DFT results

Task: estimate the HSE06 + spin-orbit coupling result for p-type carriers in tetragonal Ba2 Bi2 S1 Sr2 (space group I4/mmm, tetragonal).
Answer: S at carrier concentration 1e+18 cm⁻³ and T = 600 K 515 μV K⁻¹, S at carrier concentration 1e+19 cm⁻³ and T = 600 K 328 μV K⁻¹, S at carrier concentration 1e+20 cm⁻³ and T = 600 K 145 μV K⁻¹ and S at carrier concentration 1e+21 cm⁻³ and T = 600 K 32 μV K⁻¹